An oxygen–lanthanum divacancy in hexagonal La₂O₃ (space group No. 164) was studied in HSE06 (remark: v_La–v_O(-5) may not be converged), where its metastable (−4/−5) charge transition level above the VBM equals 5.27 eV and its metastable (−4/−5) charge transition level below the CBM equals 0.04 eV.
Within a fit to the RPA's screening (on r2SCAN's bands), xenotime YPO4 (space group I41/amd) is found to have a screening wave vector of 1.47 Å⁻¹.
Within r2SCAN, ZnBeSi2N4 (space group I-4) is found to have an average on-site harmonic force constant for zinc of 223 N/m, an average on-site harmonic force constant for beryllium of 166 N/m, an average on-site harmonic force constant for silicon of 558 N/m and an average on-site harmonic force constant for nitrogen of 395 N/m.
Within HSE06, Ag₃Au₃In₄Pd₃Sn₂ (space group No. 146) is found to have a mean density of states in a window of roughly ±0.4 eV centred on EF of 0.271 states/eV per atom.
Within AK13, cubic CaO₃Si perovskite (space group No. 221) ([001] axis strained uniaxially by -1%) is found to have an average ε∞ of 3.480, a polarization-averaged long-wavelength refractive index of 1.865 and a Δn (ne − no) of -0.005. Experiment gives unstrained CaO3Si (wollastonite, P-1) a refractive index of 1.626 (single crystal, at 589 nm, mean of principal indices) and a size of the birefringence of 0.014 (single crystal, at 589 nm).
intermetallic Pd₂AlSn₄ (space group No. 166) was studied in r2SCAN, where its V/N equals 22 A^3/atom.
TaMnCoIr (space group Pmmm) was studied in r2SCAN, where its DOS(EF) (with SOC) equals 0.44 per eV per atom and its binding energy per atom relative to free atoms (SOC included) equals 5.82 eV per atom.
intermetallic Sc₃Zn₂In (space group No. 123) was studied in PBEsol, where its stiffness matrix element C33 equals 105.6 GPa, its stiffness matrix element C44 equals 71.93 GPa, its polycrystalline Poisson's ratio ν (Hill average) equals 0.264, its polycrystalline longitudinal sound velocity equals 5.073 km/s, its polycrystalline shear wave velocity equals 2.875 km/s and its Debye temperature from elastic wave velocities equals 355.6 K.
Within r2SCAN, intermetallic BaAu₂Al₃ (space group No. 12) is found to have a ρλ along the worst axis of 35.6 ×10⁻¹⁶ Ω m².
V₈C₇ (vanadium carbide) (space group No. 141) (non-spin-polarized) was studied in r2SCAN, where its ρ equals 5.75 g cm⁻³, its crystal binding energy relative to isolated atoms equals 6.64 eV per atom and its density of states at the Fermi level equals 0.546 per eV per atom. In experiments on V8C7 (cubic, P4332), the density is 5480 kg/m³.
Within r2SCAN+U and HSE06, double perovskite CaMnO₆Ti₂ (space group No. 105) is found to have a static relative permittivity of 77.
A Cu atom occupying a Zr lattice site in ZrO₂ (zirconium oxide) (space group No. 29) was studied in r2SCAN with HSE06 band edges (remark: further charges may be stable), where its ZPL position for electron capture by a center of charge -1 equals 3.58 eV, its relaxation energy E_rel (electron capture, initial charge -1) equals 0.74 eV, its mean phonon energy of the q → q − 1 electron-capture transition with q = -1 equals 61 meV and its emission maximum assuming radiative electron capture by a center of charge -1 equals 2.84 eV.
Within r2SCAN + SOC, K₂LiMnH₆ (potassium lithium manganese hydride) (space group No. 164) is found to have a spin part of the magnetisation of 0.17 T.
ThAg2 (space group P6/mmm) was studied in r2SCAN, where its real part ε1 of the complex permittivity for 633 nm light equals -13 and its dielectric loss factor ε″ at 633 nm wavelength equals 17.
Within LDA (VWN), LaPtP (lanthanum platinum phosphide) (space group No. 194) (same cell size and shape as LaPtAs) is found to have a mean density of states in a window of roughly ±0.2 eV centred on EF of 0.308 states/eV per atom.
Within r2SCAN+D3(BJ), HfS₃Se₅Sn₃ (space group No. 156) ([112̄0] axis strained uniaxially by +0.5%) is found to have an E(ε) − E(0) of 0.220 meV/atom and a uniaxial stress (tension positive) of 0.562 GPa.